## BaZrO3 in R-3c
r²SCAN results
remark: doubtful
unit cell volume (hexagonal axes): 446.1 Å³
number of formula units Z: 6

## Ge in Cmcm
r²SCAN+rVV10 results
unit cell volume: 584.6 Å³
number of atoms in the cell: 24

## simple cubic Bi
GGA-PBEsol results
unit cell volume: 33.44 Å³
number of atoms in the cell: 1

## Ti6CN5 in P2/m
GFN1-xTB (tight binding) results
unit cell volume (12 atoms): 111.8 Å³

## TiTaPt2Cu4 in Pmm2
r²SCAN results
unit cell volume: 110.3 Å³
number of formula units Z: 1

## Fe2PtPd in I4/mmm
EAM (force field) results
unit cell volume: 103.9 Å³
number of formula units Z: 2

## K3Ta2AsO9 in P-3m1
GGA-PBEsol results
unit cell volume: 176.8 Å³
number of formula units Z: 1
volume per atom: 11.78 Å³

## LaCrH6 in R-3m
r²SCANh results
unit cell volume (hexagonal axes, Z = 3): 230.6 Å³